DFT results

1. KLiSe (space group P4/nmm): DFT-LDA unit cell volume (6 atoms) 134.7 Å³
2. Cs3KAu2As2 (space group Pm): DFT (r2SCAN) unit cell volume (8 atoms) 283.9 Å³